Calculated properties

Ta2Ni2Ir [P4/mbm, tetragonal] was studied in r2SCAN, where its formation energy equals -0.46 eV per atom.
Within r2SCAN, ScMgHf2N [P4/mmm, tetragonal] is found to have a formation energy of -0.77 eV per atom.